DFT results

We ran r2SCAN on NbTi2Zn3 [#123] and found that its unit cell volume is 92.43 Å³ and its number of formula units Z is 1. When Mo2Se8WZr [#25] is calculated with GFN1-xTB (tight binding) (remark: doubtful: it relaxed to a cell whose proportions differ from the given one's by over 8%), the unit cell volume (Z = 1) is 246.6 Å³. When rubidium hexachlorostannate(IV) (Rb2SnCl6) [#148] is calculated with BLYP, the unit cell volume (hexagonal axes, 27 atoms) is 925.9 Å³ and the volume per atom is 34.29 Å³. When NiSi3Zr [#65] is calculated with HSE06, the unit cell volume (Z = 4) is 296.2 Å³ and the volume per atom is 14.81 Å³. When Ag4CoCu3 [#156] is calculated with MACE-MPA-0 (machine-learned potential), the unit cell volume is 120.9 Å³ and the number of formula units Z is 1. We ran r2SCAN+rVV10 on Br4CaInNa [#74] and found that its unit cell volume (Z = 4) is 933.0 Å³. We ran HSE06 on Cd2HgO3 [#166] and found that its unit cell volume (hexagonal axes, Z = 3) is 273.4 Å³. When TiTaVC3 [I4mm] is calculated with PBEsol, the unit cell volume is 119.3 Å³ and the number of atoms in the cell is 12. We ran PBEsol on PdCo6Au2In3 [P3m1] and found that its unit cell volume is 179.4 Å³ and its number of atoms in the cell is 12. We ran r2SCAN on calcium zirconium trioxide (CaZrO3) [#63] and found that its unit cell volume is 252.7 Å³, its number of atoms in the cell is 20 and its volume per atom is 12.63 Å³. We ran r2SCAN on O6RbScTa2 [#121] and found that its unit cell volume is 247.9 Å³ and its number of atoms in the cell is 20. We ran PET-MAD-S 1.6 (machine-learned potential) on AsGaInP [#8] and found that its unit cell volume is 386.5 Å³ and its number of formula units Z is 4. When AlAsInP [#25] is calculated with MACE-MPA-0 (machine-learned potential), the unit cell volume is 99.03 Å³, the number of formula units Z is 1 and the volume per atom is 24.76 Å³. We ran rSCAN on BaSbO3 [C2/m] and found that its unit cell volume (Z = 4) is 302.8 Å³. We ran LDA on N8Nb3TaZn2 [#166] and found that its unit cell volume (hexagonal axes, 42 atoms) is 482.0 Å³ and its volume per atom is 11.48 Å³. We ran rev-vdW-DF2 on WVS2Se2 [P3m1] and found that its unit cell volume is 113.5 Å³ and its number of formula units Z is 1. We ran PBEsol on CaInGaTe4 [I-4] and found that its unit cell volume (14 atoms) is 448.6 Å³. We ran OFR2 on B4CrCuNb4 [#83] and found that its unit cell volume is 113.1 Å³, its number of atoms in the cell is 10 and its volume per atom is 11.31 Å³. When MnNi2Te3 [#194] is calculated with r2SCAN, the unit cell volume is 248.2 Å³ and the number of formula units Z is 2. When Co2Cu [#140] is calculated with MEAM (force field), the unit cell volume (Z = 4) is 150.9 Å³. When GeTe3Tl2 [#14] is calculated with r2SCAN+rVV10, the unit cell volume (Z = 4) is 777.4 Å³. When CaCdSSe [#156] is calculated with r2SCAN+rVV10, the unit cell volume (4 atoms) is 111.5 Å³. When NdRe4Si2 [#65] is calculated with r2SCAN, the unit cell volume (Z = 2) is 238.8 Å³. When Co3Cr [#47] is calculated with MACE-MPA-0 (machine-learned potential), the unit cell volume is 43.17 Å³ and the number of formula units Z is 1. We ran MACE-MPA-0 (machine-learned potential) on CuHg2GaSe3S [Cc] and found that its unit cell volume (Z = 4) is 817.9 Å³. We ran HSE06+D3 on B3Ba6BiS12 [#14] and found that its unit cell volume (Z = 4) is 2138 Å³. When La4GeSe3 [I4/mmm] is calculated with r2SCAN+rVV10, the unit cell volume (16 atoms) is 460.8 Å³. We ran r2SCAN on alpha-NbO2 [I41/a] and found that its unit cell volume is 1129 Å³ and its number of formula units Z is 32. When NiCoFeO4 [Imma] is calculated with r2SCAN+U, the unit cell volume is 286.7 Å³ and the number of formula units Z is 4. When Li7Nb [#225] is calculated with r2SCAN, the unit cell volume is 599.1 Å³ and the number of formula units Z is 4. When C18H12N2Se2 [#2] is calculated with r2SCAN+D3(BJ) (remark: doubtful: it relaxed to a cell whose proportions differ from the given one's by over 8%), the unit cell volume is 364.2 Å³ and the number of formula units Z is 1. We ran HSE06 on YZr2Al [P4/mmm] and found that its unit cell volume (4 atoms) is 90.49 Å³ and its volume per atom is 22.62 Å³.